{"formula": "InO4W(001) slab", "sg": "P21/c", "case": "d_slab = 8.0 Å", "xc": "r²SCAN", "work function [eV]": 6.2}